{"compound": "C2 Dy1 Fe8 Tm1", "space_group": "P6/mmm", "method": "DFT (PBE)", "volume of the unit cell [Å³]": 149.0, "number of formula units Z": 1, "volume per atom [Å³]": 12.42}
{"compound": "GePbCSn", "space_group": "R3m", "method": "PBE+D3(BJ)", "volume of the unit cell (hexagonal axes, 12 atoms) [Å³]": 292.0}
{"compound": "Sb2SSeTe", "space_group": "Cm", "method": "r2SCAN+D3(BJ)", "volume of the unit cell (Z = 6) [Å³]": 853.2, "volume per atom [Å³]": 28.44}
{"compound": "As4 Be1 Ge2 Zn1", "space_group": "I-4", "method": "DFT (PBEsol)", "volume of the unit cell [Å³]": 336.0, "number of atoms in the cell": 16, "volume per atom [Å³]": 21.00}
{"compound": "Mg3Fe4V6O24", "space_group": "P-1", "method": "r2SCANh", "volume of the unit cell [Å³]": 456.6, "number of atoms in the cell": 37, "volume per atom [Å³]": 12.34}
{"compound": "BaPbO3", "space_group": "C2/m", "method": "DFT (r2SCAN)", "volume of the unit cell (20 atoms) [Å³]": 354.7}
{"compound": "F3 La1", "space_group": "P63/mmc", "method": "BEEF-vdW", "volume of the unit cell (8 atoms) [Å³]": 114.6}
{"compound": "As4 Sn1 Tl2 Zn1", "space_group": "I-42m", "method": "DFT (LDA)", "volume of the unit cell (16 atoms) [Å³]": 424.7}
{"compound": "Mo2InGaO8", "space_group": "Imm2", "method": "DFT (PBEsol)", "volume of the unit cell (24 atoms) [Å³]": 270.9}
{"compound": "Cu1 O1 Tl1", "space_group": "P4322", "method": "DFT (PBEsol)", "volume of the unit cell (Z = 4) [Å³]": 240.4}
{"compound": "HfMn2As2", "space_group": "I4/mmm", "method": "DFT (LDA)", "volume of the unit cell [Å³]": 142.9, "number of atoms in the cell": 10, "volume per atom [Å³]": 14.29}
{"compound": "Al1 B7 N8", "space_group": "Cmm2", "method": "PBE+D3(BJ)", "volume of the unit cell (32 atoms) [Å³]": 300.6}